Nb5In (space group P4/mmm)
functional: HSE06
remark: doubtful: it includes the strain energy of another functional's geometry
formation energy: -0.1 eV atom⁻¹

Sr4NTe2 (space group I4/mmm)
functional: r2SCAN+rVV10
formation energy: -1.4 eV atom⁻¹

Mg6AuZn (space group I4/mmm)
functional: r²SCAN
formation energy: -0.2 eV atom⁻¹

FeGeTe3 (space group C2/m)
functional: r2SCAN+rVV10
formation energy: 0.1 eV atom⁻¹

TaV4Mo3 (space group P4/mmm)
functional: PET-OMat-S (machine-learned potential)
formation energy: -0.1 eV atom⁻¹

BaFe2I8 (space group C2/m)
functional: r2SCAN+U+rVV10
formation energy: -0.7 eV atom⁻¹

YZrAu2 (space group Amm2)
functional: r²SCAN
formation energy: -0.7 eV atom⁻¹

PrZn2PN4 (space group I-42m)
functional: r²SCAN
formation energy: -0.8 eV atom⁻¹

CsCoFe2Cl8 (space group P-1)
functional: r2SCAN+U+rVV10
formation energy: -1.3 eV atom⁻¹

YbSn (space group P4/mmm)
functional: r²SCAN
formation energy: -0.7 eV atom⁻¹

Hf4Ta4MnFe7 (space group P-43m)
functional: HSE06
remark: doubtful: it includes the strain energy of another functional's geometry
formation energy: 0.2 eV atom⁻¹

BaMgSn2Te4 (space group P2/m)
functional: r²SCAN
formation energy: -0.8 eV atom⁻¹

Au4In3Sn3 (space group P2/c)
functional: r²SCAN
formation energy: -0.1 eV atom⁻¹

CaPbSn2O6 (space group Fm-3m)
functional: PBEsol
formation energy: -1.8 eV atom⁻¹

ScMgAg2Au3 (space group C2)
functional: N12
formation energy: -0.3 eV atom⁻¹

Nb6InS8 (space group P3)
functional: r²SCAN
formation energy: -1.2 eV atom⁻¹

Ti7MnGe4 (space group C2/m)
functional: PBEsol
formation energy: -0.7 eV atom⁻¹

CaWBO5 (space group C2/c)
functional: r2SCAN+U
formation energy: -2.6 eV atom⁻¹

MgNb2RuSe6 (space group C2/m)
functional: r²SCAN
formation energy: -0.9 eV atom⁻¹

Sc4PtZn3 (space group Pmmm)
functional: r²SCAN
formation energy: -0.7 eV atom⁻¹

Ta2Mo4C3 (space group Cm)
functional: N12
remark: doubtful: it includes the strain energy of another functional's geometry
formation energy: -0.4 eV atom⁻¹

Mg2PtCu3 (space group R-3m)
functional: HSE06
remark: doubtful: it includes the strain energy of another functional's geometry
formation energy: -0.4 eV atom⁻¹

PdCrSnO6 (space group P42nm)
functional: r²SCAN
formation energy: -1.4 eV atom⁻¹

Pd8P2S (space group C2/m)
functional: r²SCAN
formation energy: -0.4 eV atom⁻¹

Rh7Al3 (space group C2/m)
functional: r²SCAN
formation energy: -0.6 eV atom⁻¹

mercury monochloride (space group I4/mmm)
functional: HSE06
formation energy: -0.7 eV atom⁻¹
experiment: formation enthalpy = -265.22 kJ/mol for Hg2Cl2 (298 K)

Ni2GeSi (space group Pmc21)
functional: r²SCAN
formation energy: -0.3 eV atom⁻¹

Ca2Pd3Al (space group R-3m)
functional: PBEsol
formation energy: -0.8 eV atom⁻¹

L11 PdAg (space group R-3m)
functional: r²SCAN
formation energy: -0.1 eV atom⁻¹

Ga12Te3Se3S4 (space group P2/m)
functional: r²SCAN
remark: doubtful: it includes the strain energy of another functional's geometry
formation energy: -0.3 eV atom⁻¹

RbCdInI6 (space group P312)
functional: MACE-MPA-0+D3(BJ) (machine-learned potential)
remark: doubtful: it relaxed to a cell whose proportions differ from the given one's by over 8%
formation energy: -1.0 eV atom⁻¹

NiCu4Au5 (space group P4/mmm)
functional: r²SCAN
formation energy: 0.0 eV atom⁻¹